Simulation summary

Calculations on Li at the Ca position (Li_Ca) in monoclinic Zn3CaO4 in Cm with r2SCAN with HSE06 band edges yield a number of unpaired electrons in the +1 charge state of 0.00, a number of unpaired electrons in the 0 charge state of 1 and a number of unpaired electrons in the -1 charge state of 0.00. Calculations on Cr at the Mg position (Cr_Mg) in tetragonal HgMgSe2 in P-4m2 with r2SCAN+rVV10 with HSE06 band edges (remark: further charges may be stable) yield a number of unpaired electrons in the +2 charge state of 2, a number of unpaired electrons in the +1 charge state of 3 and a number of unpaired electrons in the 0 charge state of 4. Calculations on a Sn self-interstitial (Sn_i) in orthorhombic Sn2Ca5As6 in Pbam with r2SCAN+rVV10 with HSE06 band edges yield a number of unpaired electrons in the +2 charge state of 0.00, a number of unpaired electrons in the 0 charge state of 0.00, a number of unpaired electrons in the -1 charge state of 1 and a number of unpaired electrons in the -2 charge state of 0.00. Calculations on a vacancy on the Al sublattice (V_Al) in orthorhombic AlGaInSb3 in Imm2 with r2SCAN+rVV10 with HSE06 band edges yield a number of unpaired electrons in the 0 charge state of 1, a number of unpaired electrons in the -2 charge state of 1 and a number of unpaired electrons in the -3 charge state of 0.00.